First-principles data

SnGeSe2, neutral Ge vacancy (site 1 of 2) in a sheet, 32-atom cell | HISS (remark: doubtful: the k-mesh, or the interpolation on it, may be too coarse) | valence band maximum below the vacuum level: 4.95 eV
Ca₂Ag₃TaO₆ (calcium silver tantalum oxide) (space group C2/m) | r2SCAN | electron–LO-phonon coupling constant αe: 1.27 | polaron binding energy for electrons: 84 meV | polaronic electron mass: 0.69 mₑ | mean LO phonon frequency ωLO: 66 meV